Crystal	Symmetry	Theory	Remark	Result
Ru₂K₃O₈	R-3m, No. 166	DFT-r2SCAN	the magnetic order is undecided	magnetic moment 3.00 μB/formula unit
Be₄TcC₃	R-3m, No. 166	DFT-r2SCAN	the magnetic order is undecided	total spin moment per formula unit 0.00 μB
Ba₂CuO₅B	I-42m, No. 121	DFT-r2SCAN	-	magnetic moment 1.00 μB per formula unit
NiSmGe	P4/nmm, No. 129	DFT-PBEsol	4f moments left out	magnetic moment 0.00 μB/formula unit